Computed values

At the r2SCAN with HSE06 band edges level, a La-on-Ba substitution in monoclinic NbAlBaO5 [C2/c] (remark: further charges may be stable) shows a zero phonon line (hole capture at charge 0) of 3.86 eV, a relaxation energy (hole capture at charge 0) of 0.73 eV, a mean phonon energy (hole capture at charge 0) of 90 meV, a lower bound on the Huang Rhys factor (hole capture at charge 0) of 8.1, a classical barrier to nonradiative capture (hole capture at charge 0) of 3.38 eV and an emission peak if radiative (hole capture at charge 0) of 3.14 eV. At the r2SCAN with HSE06 band edges level, a Ca monovacancy in K2NiF4-type dicalcium silicate shows a zero phonon line (electron capture at charge -1) of 4.76 eV, a relaxation energy (electron capture at charge -1) of 1.31 eV, a mean phonon energy (electron capture at charge -1) of 69 meV, a lower bound on the Huang Rhys factor (electron capture at charge -1) of 18.9, a classical barrier to nonradiative capture (electron capture at charge -1) of 2.27 eV and an emission peak if radiative (electron capture at charge -1) of 3.45 eV. At the r2SCAN with HSE06 band edges level, a Li monovacancy in orthorhombic LiZn(CO3)(OH) [Pmn21] (remark: further charges may be stable) shows a zero phonon line (electron capture at charge 0) of 4.01 eV, a relaxation energy (electron capture at charge 0) of 1.33 eV, a mean phonon energy (electron capture at charge 0) of 102 meV, a lower bound on the Huang Rhys factor (electron capture at charge 0) of 13.1, a classical barrier to nonradiative capture (electron capture at charge 0) of 1.35 eV and an emission peak if radiative (electron capture at charge 0) of 2.68 eV. At the r2SCAN with HSE06 band edges level, a F-on-O substitution in orthorhombic Ta3La2O8S2 [Pnnm] (Wyck. 8h, x/a = 0.21, y/b = 0.72, z/c = 0.25) (remark: further charges may be stable) shows a zero phonon line (hole capture at charge 0) of 1.05 eV, a relaxation energy (hole capture at charge 0) of 0.53 eV, a mean phonon energy (hole capture at charge 0) of 86 meV, a lower bound on the Huang Rhys factor (hole capture at charge 0) of 6.2 and a classical barrier to nonradiative capture (hole capture at charge 0) of 0.12 eV. According to r2SCAN+rVV10 with HSE06 band edges, F on Se's site in Ge8Se7S [P-1] (site 2i at 0.03 0.52 0.15) has a zero phonon line (electron capture at charge 0) of 0.78 eV, a relaxation energy (electron capture at charge 0) of 0.17 eV, a mean phonon energy (electron capture at charge 0) of 23 meV, a lower bound on the Huang Rhys factor (electron capture at charge 0) of 7.5, a classical barrier to nonradiative capture (electron capture at charge 0) of 0.52 eV and an emission peak if radiative (electron capture at charge 0) of 0.60 eV. According to r2SCAN+rVV10 with HSE06 band edges, Cl vacancy in C16H13ClO2S [P-1] (remark: further charges may be stable) has a zero phonon line (hole capture at charge -1) of 3.17 eV, a relaxation energy (hole capture at charge -1) of 0.62 eV, a mean phonon energy (hole capture at charge -1) of 99 meV, an emission peak if radiative (hole capture at charge -1) of 2.55 eV and an emission width at 300 K (hole capture at charge -1) of 0.60 eV. According to r2SCAN with HSE06 band edges, a Si monovacancy in 24R-silicon carbide [R3m] (3a site at (0, 0, 0.71)) has a zero phonon line (hole capture at charge +1) of 1.40 eV, a relaxation energy (hole capture at charge +1) of 0.28 eV, a mean phonon energy (hole capture at charge +1) of 84 meV, a lower bound on the Huang Rhys factor (hole capture at charge +1) of 3.3, a classical barrier to nonradiative capture (hole capture at charge +1) of 1.13 eV and an emission peak if radiative (hole capture at charge +1) of 1.12 eV. According to r2SCAN with HSE06 band edges, a C-on-N substitution in monoclinic GaLa2N3 [C2/c] (reduced coordinates (0, 0.99, 0.25), position 4e) has a zero phonon line (electron capture at charge 0) of 1.58 eV, a relaxation energy (electron capture at charge 0) of 0.45 eV, a mean phonon energy (electron capture at charge 0) of 49 meV, a lower bound on the Huang Rhys factor (electron capture at charge 0) of 9.1, a classical barrier to nonradiative capture (electron capture at charge 0) of 0.72 eV and an emission peak if radiative (electron capture at charge 0) of 1.14 eV. At the DD-RSH-CAM level, a La-on-W substitution in 2H-tungsten diselenide [P63/mmc] (remark: further charges may be stable) shows a zero phonon line (electron capture at charge 0) of 1.06 eV, a relaxation energy (electron capture at charge 0) of 0.11 eV, a mean phonon energy (electron capture at charge 0) of 19 meV, a lower bound on the Huang Rhys factor (electron capture at charge 0) of 6.0, a classical barrier to nonradiative capture (electron capture at charge 0) of 1.98 eV and an emission peak if radiative (electron capture at charge 0) of 0.95 eV. At the r2SCAN with HSE06 band edges level, N on Ge's site in BeGeN2 [Pna21] shows a zero phonon line (hole capture at charge -1) of 2.95 eV, a relaxation energy (hole capture at charge -1) of 0.57 eV, a mean phonon energy (hole capture at charge -1) of 72 meV, a lower bound on the Huang Rhys factor (hole capture at charge -1) of 7.9, a classical barrier to nonradiative capture (hole capture at charge -1) of 2.51 eV and an emission peak if radiative (hole capture at charge -1) of 2.39 eV. According to r2SCAN+rVV10 with HSE06 band edges, a native Ge interstitial in beta-germanium diselenide (remark: further charges may be stable) has a zero phonon line (hole capture at charge +1) of 1.23 eV, a relaxation energy (hole capture at charge +1) of 0.40 eV, a mean phonon energy (hole capture at charge +1) of 18 meV, a classical barrier to nonradiative capture (hole capture at charge +1) of 0.43 eV, an emission peak if radiative (hole capture at charge +1) of 0.83 eV and an emission width at 300 K (hole capture at charge +1) of 0.35 eV. According to r2SCAN+rVV10 with HSE06 band edges, a F-on-O substitution in monoclinic C16H12K2O6 [P21/c] (reduced coordinates (0.08, 0.66, 0.32), position 4e) has a zero phonon line (hole capture at charge 0) of 2.68 eV, a relaxation energy (hole capture at charge 0) of 0.55 eV, a mean phonon energy (hole capture at charge 0) of 121 meV, a classical barrier to nonradiative capture (hole capture at charge 0) of 2.09 eV, an emission peak if radiative (hole capture at charge 0) of 2.14 eV and an emission width at 300 K (hole capture at charge 0) of 0.61 eV. According to r2SCAN with HSE06 band edges, a Si monovacancy in tetragonal BeAg2SiSe4 [I-4] has a zero phonon line (electron capture at charge 0) of 1.30 eV and a relaxation energy (electron capture at charge 0) of 1.30 eV. At the r2SCAN with HSE06 band edges level, a F-on-O substitution in tetragonal SiO2 (silica) [I-42d] (remark: further charges may be stable) shows a zero phonon line (hole capture at charge -1) of 5.20 eV, a relaxation energy (hole capture at charge -1) of 3.05 eV, an emission peak if radiative (hole capture at charge -1) of 2.15 eV and an emission width at 300 K (hole capture at charge -1) of 1.08 eV. According to r2SCAN with HSE06 band edges, interstitial O in MgHf2O5 [Cmcm] has a zero phonon line (electron capture at charge 0) of 3.36 eV and a classical barrier to nonradiative capture (electron capture at charge 0) of 0.00 eV. At the r2SCAN with HSE06 band edges level, a N-on-O substitution in monoclinic hafnium oxide [P21/c] (reduced coordinates (0.43, 0.17, 0.66), position 4e) shows a zero phonon line (electron capture at charge 0) of 3.59 eV. At the r2SCAN with HSE06 band edges level, a Li-on-Mg substitution in triclinic ZrMg4N4 [P-1] (2i position, fractional coordinates 0.24, 1.0, 0.08) (remark: further charges may be stable) shows a zero phonon line (electron capture at charge 0) of 1.71 eV, a relaxation energy (electron capture at charge 0) of 0.59 eV, a mean phonon energy (electron capture at charge 0) of 63 meV, a lower bound on the Huang Rhys factor (electron capture at charge 0) of 9.4, a classical barrier to nonradiative capture (electron capture at charge 0) of 0.53 eV and an emission peak if radiative (electron capture at charge 0) of 1.12 eV. According to r2SCAN+rVV10 with HSE06 band edges, a Mn-on-W substitution in hexagonal MoW2Se2S4 [P-6m2] has a zero phonon line (hole capture at charge -1) of 0.92 eV, a relaxation energy (hole capture at charge -1) of 0.10 eV, a mean phonon energy (hole capture at charge -1) of 17 meV, a lower bound on the Huang Rhys factor (hole capture at charge -1) of 5.5, a classical barrier to nonradiative capture (hole capture at charge -1) of 1.79 eV and an emission peak if radiative (hole capture at charge -1) of 0.83 eV. At the r2SCAN with HSE06 band edges level, an Al antisite on the Ge site in monoclinic AlTlGeS3 [P21/m] (remark: further charges may be stable) shows a zero phonon line (electron capture at charge 0) of 0.63 eV, a relaxation energy (electron capture at charge 0) of 0.50 eV, a mean phonon energy (electron capture at charge 0) of 28 meV, a lower bound on the Huang Rhys factor (electron capture at charge 0) of 17.8 and a classical barrier to nonradiative capture (electron capture at charge 0) of 0.01 eV. According to r2SCAN with HSE06 band edges, a N-on-O substitution in monoclinic CaGeSiO5 [C2/c] (Wyckoff site 8f, x = 0.19, y = 0.43, z = 0.91) (remark: further charges may be stable) has a zero phonon line (electron capture at charge 0) of 3.34 eV, a relaxation energy (electron capture at charge 0) of 1.48 eV, a mean phonon energy (electron capture at charge 0) of 70 meV, a lower bound on the Huang Rhys factor (electron capture at charge 0) of 21.2, a classical barrier to nonradiative capture (electron capture at charge 0) of 0.59 eV and an emission peak if radiative (electron capture at charge 0) of 1.86 eV. According to r2SCAN with HSE06 band edges, a S antisite on the In site in chalcopyrite copper indium sulfide has a zero phonon line (electron capture at charge +1) of 0.76 eV, a relaxation energy (electron capture at charge +1) of 0.17 eV, a mean phonon energy (electron capture at charge +1) of 19 meV, a lower bound on the Huang Rhys factor (electron capture at charge +1) of 9.2, a classical barrier to nonradiative capture (electron capture at charge +1) of 0.51 eV and an emission peak if radiative (electron capture at charge +1) of 0.59 eV. At the r2SCAN with HSE06 band edges level, a Mg-on-Na substitution in monoclinic NaYPO4F [C2/m] shows a zero phonon line (hole capture at charge 0) of 6.43 eV, a relaxation energy (hole capture at charge 0) of 1.69 eV, a mean phonon energy (hole capture at charge 0) of 47 meV, a lower bound on the Huang Rhys factor (hole capture at charge 0) of 35.6, a classical barrier to nonradiative capture (hole capture at charge 0) of 3.31 eV and an emission peak if radiative (hole capture at charge 0) of 4.73 eV. At the r2SCAN with HSE06 band edges level, a Na monovacancy in elpasolite ScNaCs2F6 (remark: further charges may be stable) shows a zero phonon line (electron capture at charge 0) of 7.28 eV, a relaxation energy (electron capture at charge 0) of 1.98 eV, a mean phonon energy (electron capture at charge 0) of 33 meV, a lower bound on the Huang Rhys factor (electron capture at charge 0) of 60.1, a classical barrier to nonradiative capture (electron capture at charge 0) of 3.54 eV and an emission peak if radiative (electron capture at charge 0) of 5.30 eV. According to r2SCAN+rVV10 with HSE06 band edges, a Te antisite on the Ge site in monoclinic Sc2GeTe4 [C2/m] (remark: further charges may be stable) has a zero phonon line (hole capture at charge +1) of 0.42 eV, a relaxation energy (hole capture at charge +1) of 0.23 eV, a mean phonon energy (hole capture at charge +1) of 18 meV, a lower bound on the Huang Rhys factor (hole capture at charge +1) of 12.6 and a classical barrier to nonradiative capture (hole capture at charge +1) of 0.04 eV.